Calculated properties

* Ni2Sc2N3Cl3 (space group P-6m2): HSEsol (remark: another spin order may be lower) total spin moment per formula unit 3.54 μB
* Pt2BiTe3 (space group P3m1): optB86b-vdW total spin moment per formula unit 0.00 μB
* PdCoMn4V6 (space group I4/mmm): r2SCAN (remark: doubtful; another spin order may be lower) total spin moment per formula unit 0.79 μB
* Sn3As2 (space group R-3m): vdW-DF3-opt2 total spin moment per formula unit 0.00 μB
* Pb2AlTaO6 (space group Fm-3m): r2SCAN total spin moment per formula unit 0.00 μB
* MnMgRbCl6 (space group C2): r2SCAN+U+rVV10 total spin moment per formula unit 4.00 μB
* RbCsSe (space group P4/nmm): r2SCAN+rVV10 total spin moment per formula unit 0.00 μB
* AuRb (space group Pm-3m): PBE total spin moment per formula unit 0.00 μB
* Al3VB8 (space group P6/mmm): r2SCAN total spin moment per formula unit 0.00 μB
* ErSBr (space group Pmmn): LDA+U (remark: another spin order may be lower) total spin moment per formula unit 3.0 μB
* CuK4F6 (space group I4/mmm): HSE06 total spin moment per formula unit 1.00 μB
* Fe2CaO4 (space group P-6): r2SCAN+U total spin moment per formula unit 0.00 μB
* CrCoPt2 (space group P4/mmm): LDA (remark: doubtful) total spin moment per formula unit 1.13 μB
* BaLiB3O6 (space group C2221): r2SCAN total spin moment per formula unit 0.00 μB
* In5ZnCo2 (space group Pnnm): r2SCAN total spin moment per formula unit 1.00 μB
* o-MgB12C2: rev-vdW-DF2 total spin moment per formula unit 0.00 μB
* Mo4Si (space group R32): r2SCAN total spin moment per formula unit 0.00 μB
* TcTaO4 (space group P-1): r2SCAN (remark: the magnetic order is undecided) total spin moment per formula unit 1.00 μB
* Ca2CrNbO6 (space group C2/m): PBEsol (remark: another spin order may be lower) total spin moment per formula unit 3.0 μB
* Ga2Sr3As4 (space group C2/c): r2SCAN+rVV10 total spin moment per formula unit 0.00 μB
* RuKO3 (space group P21/m): optPBE-vdW (remark: another spin order may be lower) total spin moment per formula unit 0.98 μB
* Al2AgSbTe2 (space group I-4m2): r2SCAN+rVV10 total spin moment per formula unit 0.00 μB
* RhCeAs (space group Pnma): r2SCAN+rVV10 total spin moment per formula unit 0.00 μB
* Mg2CuSrF8 (space group Cmmm): r2SCAN (remark: another spin order may be lower) total spin moment per formula unit 1.00 μB
* RuCe2LiO6 (space group C2/m): HSE06 (remark: another spin order may be lower) total spin moment per formula unit 1.0 μB
* Al5Mn8V11 (space group C2/m): PBEsol total spin moment per formula unit 5.47 μB
* AlCo4Mn3 (space group Fmmm): BEEF-vdW (remark: another spin order may be lower) total spin moment per formula unit 12.02 μB
* RhCo2 (space group I4/mcm): PBEsol (remark: another spin order may be lower) total spin moment per formula unit 4.03 μB
* Ac2Si2S7 (space group P21/c): r2SCAN total spin moment per formula unit 0.00 μB
* V3MgO4 (space group C2/m): r2SCAN total spin moment per formula unit 0.00 μB
* KMn2InBr6 (space group C2/c): r2SCAN+U+rVV10 total spin moment per formula unit 0.00 μB
* Pd8Mn (space group I4/mmm): mBEEF total spin moment per formula unit 7.08 μB